Q: What does DFT-PBEsol give for ScZrTaO6 (P42nm, tetragonal)?
A: The unit cell volume (Z = 2) is 217.3 Å³ and the volume per atom is 12.07 Å³.

Task: estimate the DFT (LDA) result for CTe2 (P42/mnm).
Answer: volume of the conventional unit cell (Z = 2) 182.4 Å³

Task: estimate the MACE-MPA-0 (machine-learned potential) result for Zn2STe (R3m, rhombohedral).
Answer: volume of the conventional unit cell (hexagonal axes) 296.4 Å³ and number of formula units Z 3

Q: What does PET-OMat-S+D3(BJ) (machine-learned potential) give for Mo3SSe4Te (Cm, monoclinic)?
A: The volume of the unit cell (Z = 2) is 363.8 Å³.

Task: estimate the DFT-PBEsol result for CaPbSn2O6 (Pmm2, orthorhombic).
Answer: cell volume 134.2 Å³ and number of atoms in the cell 10

Q: What does DFT-r2SCAN give for TaNbO4 (Pmn21, orthorhombic)?
A: The unit cell volume is 141.9 Å³ and the number of formula units Z is 2.

Q: What does r²SCAN+D4 give for AlSiSe (R-3m, rhombohedral)?
A: The volume of the unit cell (hexagonal axes, 18 atoms) is 422.6 Å³.

Task: estimate the rev-vdW-DF2 result for alpha-PbO2-type SnO2 (Pbcn).
Answer: unit cell volume 149.5 Å³ and number of formula units Z 4